We ran DFT (r2SCAN) on cubic ScRhCuMg (F$\bar{4}$3m) and found that its electrons' mean free path at 300 K is 6.197 nm.